r²SCAN gives KZn3(CO3)4 (R32) an electrons per atom (filled shells, O 2p) of 4.8 and a band centre from the Fermi level (filled shells, O 2p) of -3.53 eV.
r²SCAN gives MnRhIrAl (F4̄3m, no. 216) a states at the Fermi level of 0.45 per eV per atom.
r2SCAN+rVV10 predicts that Ba2MgPd2Al (Ibam) has a unscreened plasma energy of free electrons of 3.15 eV, a least unscreened plasma energy over polarisations of 1.59 eV, a lowest plasmon of 7.34 eV, a plasmonic quality −ε1/ε2 at 633 nm of 0.70, a sunlight absorbed by an opaque piece of 36 % and a daylight through a 10 nm film of 37 %.
HSE06 gives LiCuTe (F4̄3m, no. 216) a calculated least direct gap of 2.20 eV.
r²SCAN predicts that BaAgGa2Sn (Imm2) has an interband ε2 (3 eV) of 15 and an interband ε2 (5 eV) of 5.1.
r2SCAN+U gives Li2PbNiO4 (Imma) a mean spins with what they induce (Ni) of 2 μB.
r²SCAN predicts that Li2SrSiS4 (I-42m) has a hole mass (harmonic mean over directions) of 0.810 m_e.
r2SCAN+rVV10 gives ErPdSb (F4̄3m, no. 216) a formation energy of -1.25 eV per atom.
r²SCAN gives CaMgInSn (Pmmm) a mean Bader charge (Ca) of 1.27 e, a mean Bader charge (Mg) of 1.30 e, a mean Bader charge (In) of -1.07 e and a mean Bader charge (Sn) of -1.50 e.
r²SCAN predicts that ThIrAl (P6̄2m, no. 189) has a unscreened plasma energy of free electrons of 3.19 eV, a least unscreened plasma energy over polarisations of 2.72 eV, a lowest plasmon of 15.51 eV, a sunlight absorbed by an opaque piece of 44 %, a daylight through a 10 nm film of 25 % and a width of hyperbolic range of 0.00 eV.
r2SCAN+U predicts that NiGa2O4 (Imma) has a mean Bader charge (Ni) of 1.33 e, a mean Bader charge (Ga) of 1.99 e and a mean Bader charge (O) of -1.33 e.
HSE06 predicts that MgS (Pmmn, no. 59) has a calculated band gap of 4.45 eV.
r²SCAN gives IrPt₃ (P4/nmm, no. 129) a calculated band gap of 0.00 eV.
r2SCAN+D3(BJ)-ATM gives MgAgCl₃ (R3̄, no. 148) ((0001) biaxial strain, ε = +1.5%) a lowest optical phonon at the zone centre (negative if imaginary) of 34.78 cm⁻¹, a mean electronic relative permittivity of 3.278, a long-wavelength refractive index (mean over directions) of 1.811 and a birefringence (extraordinary less ordinary index) of -0.026.
r²SCAN predicts that Y₃Pt₂Au (P4/mmm, no. 123) has a resistivity times mean free path along worst axis of 14.1 ×10⁻¹⁶ Ω m².
HSE06 gives magnesium at the zinc position neighboring interstitial lithium in wurtzite ZnO a binding energy (positive if they attract) (Mg_Zn(0) + Li_i(+1) → Mg_Zn–Li_i(+1)) of 0.01 eV.
r2SCAN+rVV10 with HSE06 band edges gives rhombohedral GeTe(112̄0) with a Pd(111) overlayer (remark: this method failed a lab check: a barrier's change between two metals on one substrate) an electron barrier of 0.634 eV.
GGA-PBEsol gives SrAl (Cmcm) a volume of 32.5 Å³ per atom.
r2SCAN+rVV10 gives KSr₂PuCl₈ (P2/m, no. 10) an energy above hull of 91 meV/atom, a cohesive energy of 4.20 eV/atom, a density of 3.25 g/cm³ and a formation energy with spin-orbit coupling of -2.606 eV/atom.
HSE06 gives PaVO₅ (C2/c, no. 15) a lattice thermal conductivity in its best direction at 300 K by the Boltzmann equation in HSE06 of 3.31 W/(m K).
r²SCAN gives CuTa₂O₆ (Imm2, no. 44) a nearest neighbours (Ta–O) of 1.92 Å and a nearest neighbours (Cu–O) of 1.99 Å.
r²SCAN predicts that RuRh₄Pt₄ (I4/mmm, no. 139) has a lattice constant a of 8.205 Å, a lattice constant c of 3.848 Å, a density of 16.58 g/cm³, a mean distance to the nearest neighbour of 2.667 Å and a shortest distance between two atoms of 2.645 Å.
r²SCAN predicts that Sr₆Pd₃Au (P2₁/m, no. 11) has a volume of 34.0 Å³ per atom.
HSE06 predicts that BaNi₂F₆ (P3̄1m, no. 162) has a sizes of the largest moments within atomic spheres (Ni) of 1.76 μB.
HSE06 predicts that K₃Ag₂CeBr₉ (P3̄m1, no. 164) has a calculated band gap of 1.00 eV.
r²SCAN gives CsAgGeF₆ (P312, no. 149) a field gradient Vzz (Ge) of 0.111 ×10²¹ V/m², a field gradient's asymmetry (Ge) of 0.00, a quadrupole coupling size (Ge) of 0.525 MHz, a highest NQR line (Ge) of 0.088 MHz, a field gradient Vzz (F) of 12.8 ×10²¹ V/m² and a field gradient's asymmetry (F) of 0.25.
r2SCAN+rVV10 predicts that a bilayer with PtTeS on top of TiNBr has a binding energy of 12.22 meV/Å², a spacing of 3.379 Å and an interface dipole of 0.112 eV.
r2SCAN+rVV10 predicts that Mn₂PtSe₆ (C2/m, no. 12) has an energy above hull of 21 meV/atom, a cohesive energy of 3.83 eV/atom, a density of 6.51 g/cm³ and a formation energy with spin-orbit coupling of -0.580 eV/atom.
r²SCAN predicts that Sr₃Pd₂Ge₄ (C2/m, no. 12) has an elastic constant (C46) of -1.7 GPa.
the study of a defect (r2SCAN, against HSE06's band edges, with one trapped carrier's self-interaction removed) gives Mg on Al's site in AlTaO4 (C2/m) a defect's formation energy in mid-gap, under the growth that favours it of 0.58 eV.
r²SCAN predicts that the (0 0 1) surface plane of BaZn₂Al₂ (I4/mmm, no. 139) (terminated by Ba over Zn and, on the other side, terminated by Zn over 2 Al) has a mean surface energy of 0.95 J/m² and a mean tensile surface stress averaged over directions of 0.6 N/m.
r2SCAN and r2SCAN+rVV10 gives Sr12Bi4PN3 (Im-3m) (remark: has imaginary modes) a static dielectric constant of 37.2.